| compound | space group | functional | remark | result |
|---|---|---|---|---|
| GaPSe<sub>3</sub> | R-3 | rev-vdW-DF2 | - | cell volume (hexagonal axes) 719.6 Å³; number of atoms in the cell 30 |
| tetragonal YNbO<sub>4</sub> | I4<sub>1</sub>/a | PBEsol | - | cell volume 290.7 Å³; number of atoms in the cell 24 |
| spinel Sn<sub>3</sub>N<sub>4</sub> | Fd-3m | r2SCAN+D3 | - | cell volume (Z = 8) 731.4 Å³ |
| CaPd<sub>5</sub> | P6/mmm | PBE | - | cell volume 110.4 Å³; number of formula units Z 1 |
| TiNbCAs | P-6m2 | PBEsol | - | cell volume 107.5 Å³; number of atoms in the cell 8 |
| Sc<sub>4</sub>GaAs | I422 | r2SCAN | - | cell volume 252.1 Å³; number of formula units Z 2 |
| Al<sub>4</sub>N<sub>3</sub>As | Pmm2 | MS0 | - | cell volume 101.1 Å³; number of formula units Z 1; volume per atom 12.64 Å³ |
| Cu<sub>7</sub>Zn<sub>2</sub>Ga<sub>2</sub> | Imm2 | r2SCAN | - | cell volume 280.5 Å³; number of formula units Z 2 |
| HfCrN<sub>2</sub> | Pmm2 | PBEsol | - | cell volume 39.02 Å³; number of atoms in the cell 4 |
| Li<sub>3</sub>NiAl<sub>2</sub>O<sub>6</sub> | P-1 | r2SCAN+U | - | cell volume (12 atoms) 97.44 Å³ |
| Na3AgF3Br | Pm-3m | HSE06 | - | cell volume 140.5 Å³; number of atoms in the cell 8 |
| Fe3PtB4 | Imm2 | r2SCAN | doubtful | cell volume (16 atoms) 141.8 Å³ |